DFT results

Calculations on Y4MnSe7 (Cm) with r2SCAN+rVV10 and HSE06 yield a strongest infrared line of 166 cm-1, a strongest infrared line's intensity of 689 km/mol, a total infrared intensity of 4340 km/mol and a highest polar longitudinal frequency of 253 cm-1.
With DFT (r2SCAN), we obtain for SrMgZn (P4/nmm) a field gradient Vzz (Sr) of 1.97 ×10²¹ V/m², a field gradient's asymmetry (Sr) of 0.00, a quadrupole coupling size (Sr) of 14.5 MHz, a highest NQR line (Sr) of 2.42 MHz, a field gradient Vzz (Mg) of -0.10 ×10²¹ V/m² and a field gradient's asymmetry (Mg) of 0.00.